Simulation summary

Task: estimate the GGA-PBEsol result for Hg4STe3 (space group Cm).
Answer: lowest zone-center optical phonon frequency (negative if imaginary) 16.90 cm^-1

Task: estimate the r²SCAN result for AlB2-type NbB2 (space group P6/mmm) (+3.6% shear strain between [11-20] and [0001]).
Answer: lowest zone-center optical phonon frequency (negative if imaginary) 405.3 cm^-1

Task: estimate the GGA-PBEsol result for Sc3HfSb2C2 (space group P3m1).
Answer: lowest zone-center optical phonon frequency (negative if imaginary) 59.53 cm^-1

Task: estimate the GGA-PBEsol result for Rh2Cu3 (space group R-3m) (+1.5% biaxial strain in (0001), no Poisson relaxation).
Answer: lowest zone-center optical phonon frequency (negative if imaginary) 70.98 cm^-1

Q: What does r²SCAN give for KAg2SbCl6 (space group R-3)?
A: The lowest zone-center optical phonon frequency (negative if imaginary) is 33.28 cm^-1, the average high-frequency dielectric constant is 3.170, the long-wavelength refractive index n∞ averaged over polarisation directions is 1.780 and the optical anisotropy Δn (ne − no) is -0.269.

Q: What does HSE give for BaTa2O6 (space group P-31m)?
A: The lowest zone-center optical phonon frequency (negative if imaginary) is 34.04 cm^-1.

Task: estimate the optB86b-vdW result for CdSe (space group Fm-3m) (+2% biaxial strain in the (001) plane).
Answer: lowest zone-center optical phonon frequency (negative if imaginary) 65.30 cm^-1

Task: estimate the PET-OMAD-S (machine-learned potential) result for HgMg3S4 (space group P-4m2).
Answer: lowest zone-center optical phonon frequency (negative if imaginary) 36.34 cm^-1, average κL at room temperature 3.371 W/m·K, κL (⊥ c, 300 K) 4.469 W/m·K, c-axis phonon thermal conductivity κph at room temperature 1.176 W/m·K and κl,avg (300 K, no isotope scattering) 3.444 W/m·K

Q: What does GGA-PBEsol give for Mg2PbSiSb4 (space group I-4)?
A: The lowest zone-center optical phonon frequency (negative if imaginary) is 32.60 cm^-1.

Task: estimate the r²SCAN result for BaSrF2Br2 (space group P4mm).
Answer: lowest zone-center optical phonon frequency (negative if imaginary) 83.76 cm^-1

Task: estimate the B3LYP result for Ga3AlP2Sb2 (space group Cmm2) (+1.5% strain applied along the [001] axis).
Answer: lowest zone-center optical phonon frequency (negative if imaginary) 77.36 cm^-1

Task: estimate the r²SCAN result for CoPt3Al4 (space group R3) (at 6 GPa).
Answer: lowest zone-center optical phonon frequency (negative if imaginary) 104.0 cm^-1